DFT results

We ran DFT-PBE on cubic cerium hexaboride in Pm-3m, #221 and found that its longitudinal speed of sound is 8.19 km/s, its transverse speed of sound is 4.94 km/s and its Debye temperature is 727 K. Experimentally, it has a Debye temperature of 390 K. We ran DFT (r2SCAN) on Zr5Ga2C3 in R-3m and found that its shear modulus is 104 GPa, its Young's modulus is 253 GPa, its Poisson ratio is 0.21, its density is 6.46 g/cm³, its hydrostatic bulk modulus is 146 GPa and its universal anisotropy index is 0.06. We ran hybrid DFT (HSE06) on LuAlO3 in Cmcm and found that its calculated band gap is 5.3 eV. When Y2RhPtAl4 in Amm2 is calculated with DFT (r2SCAN), the mean Bader basin volume (Y) is 15.9 Å³, the mean Bader basin volume (Rh) is 33.5 Å³, the mean Bader basin volume (Pt) is 35.9 Å³ and the mean Bader basin volume (Al) is 12.7 Å³. When cubic LiMgPtSb in F-43m, #216 is calculated with DFT (r2SCAN), the formation energy is -0.7 eV/atom. We ran r²SCAN + spin-orbit coupling on CB electrons in rhombohedral KPrO2 in R-3m, #166 and found that its Seebeck coefficient at 600 K (doping 1e+18 per cm³) is -642 μV/K, its Seebeck coefficient at 600 K (doping 1e+19 per cm³) is -444 μV/K, its Seebeck coefficient at 600 K (doping 1e+20 per cm³) is -251 μV/K and its Seebeck coefficient at 600 K (doping 1e+21 per cm³) is -91 μV/K. We ran DFT (r2SCAN) on orthorhombic Mg2Cu5Ga4 in Fmmm, #69 and found that its absorption of a small sphere in water (400 to 700 nm) is 15 μm²/μm³ and its absorption of a small sphere in water (700 to 1350 nm) is 3.0 μm²/μm³. When monoclinic SnSb2F8 in C2/m, #12 is calculated with r²SCAN+rVV10, the field gradient Vzz (Sn) is -12.5 ×10²¹ V/m², the field gradient's asymmetry (Sn) is 0.77, the field gradient Vzz (Sb) is -27.8 ×10²¹ V/m², the field gradient's asymmetry (Sb) is 0.84, the quadrupole coupling size (Sb) is 366 MHz and the highest NQR line (Sb) is 99.2 MHz. When rhombohedral La6RhO12 in R-3, #148 (evaluated at temperature T = 600 K) is calculated with DFT (r2SCAN), the frequency below which heat is carried (50%) is 45 cm-1 and the frequency below which heat is carried (90%) is 129 cm-1. We ran DFT (r2SCAN) on Sc6GeTe3S2 in C2/m and found that its field gradient Vzz (Ge) is 0.95 ×10²¹ V/m², its field gradient's asymmetry (Ge) is 0.03, its quadrupole coupling size (Ge) is 4.51 MHz, its highest NQR line (Ge) is 0.751 MHz, its field gradient Vzz (S) is -0.67 ×10²¹ V/m² and its field gradient's asymmetry (S) is 0.12. We ran HSE06 + spin-orbit coupling on CB electrons in monoclinic RbCO2N5 in Cc, #9 (remark: The electrons are so heavy that they may hop rather than move in bands, which the calculation assumes) and found that its Seebeck coefficient at 900 K (doping 1e+18 per cm³) is -825 μV/K, its Seebeck coefficient at 900 K (doping 1e+19 per cm³) is -627 μV/K, its Seebeck coefficient at 900 K (doping 1e+20 per cm³) is -428 μV/K and its Seebeck coefficient at 900 K (doping 1e+21 per cm³) is -225 μV/K. We ran r²SCAN+rVV10 on tetragonal Rb2GeI2Cl2 in I4/mmm, #139 and found that its formation energy is -1.5 eV/atom.